DFT-r2SCAN run on CaPt(PO4)2 (P-3, trigonal) finished: calculated E_gap = 2.99 eV
HSE06+D3 run on monticellite (CaMgSiO4) finished: calculated E_gap = 6.70 eV
DFT-r2SCAN run on CaSn2 intermetallic (R-3m, rhombohedral) finished: DOS at the Fermi level (SOC included) = 0.17 per eV per atom
DFT-r2SCAN run on YHf2NiCu2Al3 (Amm2, orthorhombic) finished: 450 nm reflectance = 52 %, 550 nm reflectance = 51 %, 633 nm reflectance = 53 %, 650 nm reflectance = 53 %
r2SCAN+rVV10 shifted to the HSE06 gap run on CH14CoN11O7 (I41md, tetragonal) finished: direct-transition absorption onset at α = 1 × 10⁴ cm⁻¹ = 3.62 eV, calculated E_onset − Eg = 0.02 eV, direct-transition absorption onset at α = 10 × 10⁴ cm⁻¹ = 5.04 eV, direct absorption coefficient at 589 nm = 0.00 per μm, maximum theoretical PV efficiency for a 0.5-micrometer-thick absorber (direct absorption only) = 0.6 %
r2SCAN+rVV10 run on francium bismuth cadmium chloride (FrBiCdCl6) (P312, trigonal) finished: n(Bi 6s) per atom summed over filled states = 2.0, DOS-weighted average of E − E_VBM over occupied Bi 6s states = -8.60 eV, n(Bi 6p) per atom summed over filled states = 1.8, n(Cd 4d) per atom summed over filled states = 10, DOS-weighted average of E − E_VBM over occupied Cd 4d states = -6.63 eV, n(Cl 3p) per atom summed over filled states = 5.6
DFT-r2SCAN run on strontium silver lead chloride (SrAg2PbCl6) (R-3, rhombohedral), P = 3 GPa (remark: without LO-TO splitting) finished: highest phonon wavenumber at q = 0 (without LO–TO splitting) = 250 cm⁻¹
DFT-r2SCAN run on dmitryivanovite (CaAl2O4), Be interstitial finished: binding energy for single-Be insertion = -3.25 eV, ΔV on adding one Be atom = 1.8 Å³, net cell magnetic moment change ΔM for one added Be atom = 0.00 μB
DFT-PBEsol run on TaMoFe4 (P-3m1), +2.4% biaxial strain in the (0001) plane (remark: doubtful) finished: strain perpendicular to the (0001) plane = -1.582 %
DFT-r2SCAN run on Pd3Ag7 intermetallic (C2/m, monoclinic) finished: average Pd Bader charge = -0.20 e, average Ag Bader charge = 0.08 e
DFT-r2SCAN run on Y6Zn2S (P21/c) finished: total magnetic moment per atom = 0.22 μ_B/atom
r2SCAN+rVV10 run on CsKNaCl3 (P21/m) finished: nearest-neighbour Na–Cl distance = 2.71 Å, nearest-neighbour K–Cl distance = 3.11 Å, nearest-neighbour Cs–Cl distance = 3.43 Å
DFT-r2SCAN run on YScO4 (Cm), at 9 GPa (remark: without LO-TO splitting) finished: highest phonon wavenumber at q = 0 (without LO–TO splitting) = 956 cm⁻¹
DFT-HSE06 run on indium gallium arsenide (InGa7As8) (F-43m, cubic), As-site O, Wyck. 16e, frac. coords [0.13, 0.13, 0.13] finished: (1+/1-) thermodynamic transition level above the valence band edge = 0.89 eV, (1+/1-) thermodynamic transition level below the conduction band edge = 0.16 eV
r2SCAN shifted to the HSE06 gap run on Na4MoO5 (I4) finished: ordinary-ray index of refraction at a wavelength of 589 nm = 2.01, refractive index along the c axis at 589 nm = 1.81
DFT-PBEsol run on Pt2NiCu2Al7 intermetallic (Cm, monoclinic), Cu-site Au (next to 8 Al), x_Au = 12.5% finished: DOS near EF (about ±0.4 eV) = 0.410 states/eV per atom